Simulation summary

According to r²SCAN, Co₃Zr₂Y in P4/mmm, no. 123 has an unscreened Drude ħω_p of 3.96 eV, a smallest principal Drude plasma energy ħω_p of 3.01 eV, a lowest plasmon energy of 13.72 eV, a solar energy absorption of an opaque layer of 49 %, a light transmittance τv of a 10 nm layer of 23 % and a bandwidth of hyperbolic dispersion of 0.00 eV. At the r²SCAN level, Hf₂N₂O in I4/mmm, no. 139 (remark: doubtful: two programs disagree under PBEsol) shows a mean coefficient of linear thermal expansion at room temperature of 0.755 ppm/K and an average Grüneisen parameter at room temperature of 0.217.